First-principles data

formula & space group & method & largest spin moment within a sphere [μB] \\
\hline
Mn(PF6)2 & P-1 & r2SCAN+U+rVV10 & 4.31 \\